[r2SCAN meta-GGA] RbLiMoO4 [Cc] (remark: signs depend on the cell's orientation): SHG coefficient d33 = -1.45 pm/V, SHG coefficient d12 = -1.08 pm/V, SHG coefficient d13 = 0.90 pm/V, SHG coefficient d31 = 0.76 pm/V, SHG coefficient d32 = 0.52 pm/V, SHG coefficient d11 = 0.27 pm/V
[r2SCAN meta-GGA] ZnGa2Te3S [P1] (remark: signs depend on the cell's orientation): SHG coefficient d14 = -72.7 pm/V, SHG coefficient d13 = -15.2 pm/V, SHG coefficient d32 = -14.9 pm/V, SHG coefficient d16 = 13.0 pm/V, SHG coefficient d11 = -11.7 pm/V, SHG coefficient d22 = -8.04 pm/V
[r2SCAN meta-GGA] In3(PO4)2 [I-43d] (remark: signs depend on the cell's orientation): SHG coefficient d14 = -2.09 pm/V
[r2SCAN meta-GGA] AgIn5Se8 [P-42m] (remark: signs depend on the cell's orientation): SHG coefficient d14 = -50.3 pm/V
[r2SCAN meta-GGA] PrBS3 [Pna21] (remark: signs depend on the cell's orientation): SHG coefficient d32 = 22.0 pm/V, SHG coefficient d33 = -19.2 pm/V, SHG coefficient d31 = -3.13 pm/V
[r2SCAN meta-GGA] Ca4O(PO4)2 [P21] (remark: signs depend on the cell's orientation): SHG coefficient d14 = -0.08 pm/V, SHG coefficient d16 = -0.08 pm/V, SHG coefficient d22 = 0.04 pm/V, SHG coefficient d23 = -0.03 pm/V
[r2SCAN meta-GGA] Pb15TiO17 [Pmm2] (remark: signs depend on the cell's orientation): SHG coefficient d32 = -2.86 pm/V, SHG coefficient d31 = -2.20 pm/V, SHG coefficient d33 = -0.26 pm/V
[r2SCAN meta-GGA] bulk Janus 2H-MoSeS (remark: signs depend on the cell's orientation): SHG coefficient d33 = -47.6 pm/V, SHG coefficient d31 = -3.33 pm/V
[r2SCAN meta-GGA] ordered Mg0.5Zn0.5Te [P3m1] (remark: signs depend on the cell's orientation): SHG coefficient d33 = 25.3 pm/V, SHG coefficient d22 = -17.6 pm/V, SHG coefficient d31 = -12.0 pm/V
[r2SCAN meta-GGA] Sn2(PO4)Cl [Ama2] (remark: signs depend on the cell's orientation): SHG coefficient d33 = -1.46 pm/V, SHG coefficient d31 = -1.04 pm/V, SHG coefficient d32 = -0.52 pm/V
[r2SCAN meta-GGA] La3WO6(BO3) [P63] (remark: signs depend on the cell's orientation): SHG coefficient d33 = -0.76 pm/V, SHG coefficient d31 = 0.50 pm/V
[r2SCAN meta-GGA] MgTiIrAl [F-43m] (remark: signs depend on the cell's orientation): SHG coefficient d14 = 47.8 pm/V